monoclinic Co5 Zn1 (C2/m) by DFT (r2SCAN) -> bare plasma frequency ωpl 6.12 eV, root mean square (RMS) electron velocity on the Fermi surface 5.20 ×10⁵ m/s, figure of merit ρ0λ 9.49 ×10⁻¹⁶ Ω m², ħω_p,min 5.96 eV, maximum plasma energy ħω_p 6.33 eV, electrical resistivity times electron mean free path (ρ·λ) for transport along the best axis 7.96 ×10⁻¹⁶ Ω m²